Simulation summary

[r²SCAN with HSE06 band edges] K-phase YSiO2N [C2/c], S on N's site, site 8f at 0.1 0.34 0.12, in the growth that favours it most (remark: further charges may be stable; By its imaginary polar vibration the perfect crystal would distort at 0 K, and these numbers are for the undistorted form): formation energy with Fermi level at valence band top (charge 0) = 4.44 eV, formation energy with Fermi level at valence band top (charge -1) = 8.23 eV, formation energy with Fermi level at valence band top (charge -2) = 13.24 eV, formation energy with Fermi level at valence band top (charge -3) = 18.07 eV
[r²SCAN with HSE06 band edges] Cu2O14Sr9Zn4 [C2/m], La_Sr defect, site 4i at 0.19 0 0.73, in the growth that favours it most: formation energy with Fermi level at valence band top (charge +1) = -1.49 eV, formation energy with Fermi level at valence band top (charge -1) = 4.98 eV
[r²SCAN+rVV10 with HSE06 band edges] ordered Mg0.75Cd0.25Te [P-4m2], Al_Mg defect, site 2f at 0.5 0.5 0.25, in the growth that favours it most: formation energy with Fermi level at valence band top (charge +1) = -1.28 eV, formation energy with Fermi level at valence band top (charge -1) = 3.76 eV
[r²SCAN+rVV10 with HSE06 band edges] C10H8N6Se2Zn [Cmce], P on N's site, site 16g at 0.17 0.06 0.15, in equilibrium with the phases into which the crystal would decompose: formation energy with Fermi level at valence band top (charge 0) = 2.58 eV
[r²SCAN with HSE06 band edges] Mg2GeO4 (magnesium orthogermanate) [Imma], Mg_i defect, in the growth that favours it most (remark: further charges may be stable): formation energy with Fermi level at valence band top (charge +2) = -2.30 eV
[r²SCAN+rVV10 with HSE06 band edges] Ga5As3Se3 [Pmm2], interstitial As, in the growth that favours it most (remark: further charges may be stable): formation energy with Fermi level at valence band top (charge +2) = 1.27 eV, formation energy with Fermi level at valence band top (charge +1) = 1.57 eV, formation energy with Fermi level at valence band top (charge 0) = 2.37 eV, formation energy with Fermi level at valence band top (charge -1) = 3.27 eV
[r²SCAN with HSE06 band edges] Zn3TeS2 [Cc], F on Te's site, in the growth that favours it most: formation energy with Fermi level at valence band top (charge +1) = -0.22 eV, formation energy with Fermi level at valence band top (charge 0) = 2.18 eV, formation energy with Fermi level at valence band top (charge -1) = 3.47 eV
[r²SCAN with HSE06 band edges] 6H-Ba4O9Ta2 [P63/m], Mo_Ta defect, in the growth that favours it most: formation energy with Fermi level at valence band top (charge +1) = -3.16 eV, formation energy with Fermi level at valence band top (charge 0) = 0.33 eV, formation energy with Fermi level at valence band top (charge -1) = 4.64 eV, formation energy with Fermi level at valence band top (charge -2) = 9.39 eV, formation energy with Fermi level at valence band top (charge -3) = 14.96 eV
[r²SCAN+rVV10 with HSE06 band edges] 3R-molybdenum sulfide selenide, F_Se defect, in the growth that favours it most: formation energy with Fermi level at valence band top (charge +1) = 0.69 eV, formation energy with Fermi level at valence band top (charge 0) = 1.34 eV, formation energy with Fermi level at valence band top (charge -1) = 2.51 eV, formation energy with Fermi level at valence band top (charge -2) = 4.20 eV, formation energy with Fermi level at valence band top (charge -3) = 6.04 eV
[r²SCAN with HSE06 band edges] vysotskite (PdS) [P42/m], O on S's site, in the growth that favours it most: formation energy with Fermi level at valence band top (charge +2) = 1.27 eV, formation energy with Fermi level at valence band top (charge 0) = 0.77 eV
[r²SCAN with HSE06 band edges] CuInSSe [Cc], N_Se defect, in the growth that favours it most: formation energy with Fermi level at valence band top (charge 0) = 3.29 eV, formation energy with Fermi level at valence band top (charge -1) = 3.34 eV
[r²SCAN with HSE06 band edges] Bi2(SeO3)3 [P21/c], interstitial Li, in the growth that favours it most (remark: further charges may be stable): formation energy with Fermi level at valence band top (charge +1) = -1.66 eV, formation energy with Fermi level at valence band top (charge 0) = 1.54 eV
[r²SCAN+rVV10 with HSE06 band edges] MgCd2ZnTe4 [I-4], Li on Mg's site, in the growth that favours it most: formation energy with Fermi level at valence band top (charge +1) = 1.16 eV, formation energy with Fermi level at valence band top (charge 0) = 1.09 eV, formation energy with Fermi level at valence band top (charge -1) = 1.19 eV
[r²SCAN with HSE06 band edges] CHf2N4 [P-3m1], Sc_Hf defect, in equilibrium with the phases into which the crystal would decompose: formation energy with Fermi level at valence band top (charge -1) = 2.49 eV
[r²SCAN+rVV10 with HSE06 band edges] Bi2Te3 [C2/m], interstitial H, in the growth that favours it most: formation energy with Fermi level at valence band top (charge +1) = 0.84 eV, formation energy with Fermi level at valence band top (charge 0) = 1.38 eV, formation energy with Fermi level at valence band top (charge -1) = 2.19 eV
[r²SCAN with HSE06 band edges] Th2O(PO4)2 (dithorium oxide phosphate) [Cmce], N_O defect, site 16g at 0.17 0.18 0.42, in the growth that favours it most: formation energy with Fermi level at valence band top (charge +3) = -1.50 eV, formation energy with Fermi level at valence band top (charge +2) = -1.02 eV, formation energy with Fermi level at valence band top (charge 0) = 2.43 eV, formation energy with Fermi level at valence band top (charge -1) = 4.92 eV
[r²SCAN with HSE06 band edges] bixbyite yttrium oxide, Na_i defect, in the growth that favours it most: formation energy with Fermi level at valence band top (charge +1) = -2.31 eV
[r²SCAN+rVV10 with HSE06 band edges] LaSb3Te6 [P21/m], F_Te defect, site 2e at 0.6 0.25 0.92, in the growth that favours it most: formation energy with Fermi level at valence band top (charge +1) = 1.07 eV, formation energy with Fermi level at valence band top (charge 0) = 1.46 eV, formation energy with Fermi level at valence band top (charge -1) = 1.86 eV
[r²SCAN+rVV10 with HSE06 band edges] As2Ba2Mg [Cmc21], Mg_i defect, in the growth that favours it most (remark: further charges may be stable): formation energy with Fermi level at valence band top (charge +2) = -0.45 eV, formation energy with Fermi level at valence band top (charge +1) = 0.80 eV, formation energy with Fermi level at valence band top (charge 0) = 1.88 eV
[r²SCAN with HSE06 band edges] Cu2Se3Si [Cc], Ni_Cu defect, site 4a at 0.01 0.25 0.5, in the growth that favours it most: formation energy with Fermi level at valence band top (charge +1) = 0.48 eV, formation energy with Fermi level at valence band top (charge 0) = 1.03 eV, formation energy with Fermi level at valence band top (charge -1) = 2.31 eV
[r²SCAN with HSE06 band edges] B6CaHfO18Sr6 [R-3], La_Ca defect, in the growth that favours it most (remark: further charges may be stable): formation energy with Fermi level at valence band top (charge +1) = -3.50 eV
[r²SCAN with HSE06 band edges] NO6Ta3 [Cm], V_N defect, site 2a at 0.94 0 0.79, in the growth that favours it most (remark: further charges may be stable; By its imaginary polar vibration the perfect crystal would distort at 0 K, and these numbers are for the undistorted form): formation energy with Fermi level at valence band top (charge +3) = -6.02 eV, formation energy with Fermi level at valence band top (charge +2) = -3.53 eV, formation energy with Fermi level at valence band top (charge +1) = -0.79 eV
[r²SCAN+rVV10 with HSE06 band edges] ordered ZnTe0.5Se0.5 [R3m], Te_Se defect, in the growth that favours it most (remark: Its formation energy is below zero at every Fermi level, so either the crystal takes up this defect in bulk, or a competing phase that would limit it isn't listed): formation energy with Fermi level at valence band top (charge 0) = -0.18 eV
[r²SCAN with HSE06 band edges] w-BN [P63mc], Ge on B's site, in the growth that favours it most: formation energy with Fermi level at valence band top (charge -1) = 13.88 eV
[r²SCAN with HSE06 band edges] beta-silver bismuth selenide, Tm_Bi defect, in the growth that favours it most: formation energy with Fermi level at valence band top (charge 0) = 0.35 eV
[r²SCAN with HSE06 band edges] pseudocubic P4Si3 [P-43m], C_P defect, in the growth that favours it most: formation energy with Fermi level at valence band top (charge 0) = 2.08 eV, formation energy with Fermi level at valence band top (charge -1) = 2.69 eV
[r²SCAN with HSE06 band edges] Ca2HfZrO6 [P21/c], Zr vacancy, in the growth that favours it most: formation energy with Fermi level at valence band top (charge -3) = 12.32 eV, formation energy with Fermi level at valence band top (charge -4) = 14.20 eV
[r²SCAN with HSE06 band edges] BeHgS2 [I-42d], Li_Hg defect, in the growth that favours it most: formation energy with Fermi level at valence band top (charge -1) = 1.09 eV
[r²SCAN+rVV10 with HSE06 band edges] Ag2CdGeSeTe3 [Cm], V_Ge defect, in the growth that favours it most: formation energy with Fermi level at valence band top (charge +2) = 1.74 eV, formation energy with Fermi level at valence band top (charge +1) = 2.04 eV, formation energy with Fermi level at valence band top (charge -1) = 2.50 eV, formation energy with Fermi level at valence band top (charge -2) = 3.20 eV, formation energy with Fermi level at valence band top (charge -3) = 4.27 eV
[r²SCAN with HSE06 band edges] B3 beryllium telluride, O_Te defect, in the growth that favours it most: formation energy with Fermi level at valence band top (charge 0) = 3.92 eV, formation energy with Fermi level at valence band top (charge -1) = 5.65 eV, formation energy with Fermi level at valence band top (charge -2) = 6.83 eV
[r²SCAN+rVV10 with HSE06 band edges] AgBaScSe3 [P21/m], Ag_Ba defect, in the growth that favours it most: formation energy with Fermi level at valence band top (charge 0) = 1.15 eV, formation energy with Fermi level at valence band top (charge -1) = 1.18 eV
[r²SCAN with HSE06 band edges] CoS3Sb [Pnma], F_S defect, site 4c at 0.28 0.25 0.21, in the growth that favours it most: formation energy with Fermi level at valence band top (charge +1) = 0.56 eV, formation energy with Fermi level at valence band top (charge 0) = 1.16 eV, formation energy with Fermi level at valence band top (charge -1) = 1.78 eV